At the r2SCAN+rVV10 level, Zn3SbBr3 (Pm, #6) shows an n-type DOS effective mass of 0.25 m₀, a Nc at room temperature of 3.2e+18 cm^-3, an energy difference between the first and second conduction bands of 0.44 eV, a mh of 0.31 m₀, a density-of-states mass md* for holes of 0.71 m₀ and a NV (300 K) of 1.5e+19 cm^-3. At the r2SCAN with HSE06 band edges level, a Sr-on-Cs substitution (SrCs) in CsBF4 (Pnma, #62) (at the allowed chemical potentials that minimize its formation energy) (remark: further charges may be stable) shows a midgap formation energy of -0.68 eV. At the HSE level, a Sb-on-Al antisite defect (SbAl) in GaAlSb2 (I-42d, #122) shows a (2+/+) CTL above the VBM of 0.50 eV, a (2+/+) CTL below the CBM of 0.92 eV, a (+/0) CTL above the VBM of 0.94 eV and a (+/0) CTL below the CBM of 0.48 eV. According to r2SCAN + spin-orbit coupling, electrons in PtSnO4 (I41md) (remark: The undoped crystal's own electrons and holes change the coefficient by 10 μV/K or more up to 10¹⁸ per cm³ at 900 K, and the second set's often at heavier doping and lower temperature too. Those values hang on the gap, and on giving electrons and holes the same relaxation time. r2SCAN usually makes a gap too narrow. HSE06 gives these bands a gap of 2.63 eV) has a Seebeck coefficient at 900 K and a carrier concentration of 1e+18 cm⁻³ of -686 μV K⁻¹, a Seebeck coefficient at 900 K and a carrier concentration of 1e+19 cm⁻³ of -503 μV K⁻¹, a Seebeck coefficient at 900 K and a carrier concentration of 1e+20 cm⁻³ of -313 μV K⁻¹ and a Seebeck coefficient at 900 K and a carrier concentration of 1e+21 cm⁻³ of -158 μV K⁻¹. According to GGA-PBEsol, TaVSi2P2 (P4mm, #99) has a B0 of 183 GPa. According to r²SCAN, Sr5Au5Zn2 (C2/m, #12) has a bare conduction-electron plasma energy Ep of 3.47 eV, a minimum unscreened plasma energy over polarizations of 3.36 eV, a lowest plasmon excitation energy of 8.21 eV, a Q_LSP (−ε′/ε″) at 633 nm of 0.71, a total solar absorptance of an opaque surface of 36 % and a VLT (10 nm film) of 42 %. According to r²SCAN, Gd3ONS2 (C2/m, #12) has a separation of the two highest valence bands in the VBM spin channel of 0.00 eV. At the r²SCAN level, Ti6Si2S (P-62m) shows a reflectance trough wavelength of 510 nm and a minimum reflectance of the dip of 45 %. According to r²SCAN, trigonal Cr2S3 has a √⟨u_c²⟩ of Cr at 298 K of 0.073 Å, an rms thermal displacement of Cr atoms normal to the c axis at 298 K of 0.072 Å, a √⟨u_c²⟩ of S at 298 K of 0.080 Å and an rms thermal displacement of S atoms normal to the c axis at 298 K of 0.074 Å. According to r²SCAN, RbLi4Cu3F12 (Im-3, #204) has an enthalpy of formation of -2.45 eV atom⁻¹. According to r2SCAN+U, CoFeO(PO4) (Pnma, #62) has an effective hole mass parallel to b of 4.1 m₀, a hole effective mass along [100] of 12 m₀ and a hole effective mass along the c axis of 16 m₀. According to r²SCAN, Ba2AuSn (P21/m, #11) has a bare conduction-electron plasma energy Ep of 2.13 eV, a minimum unscreened plasma energy over polarizations of 1.46 eV, a lowest plasmon excitation energy of 9.36 eV, a total solar absorptance of an opaque surface of 56 %, a VLT (10 nm film) of 39 % and a width of the hyperbolic frequency range of 0.06 eV.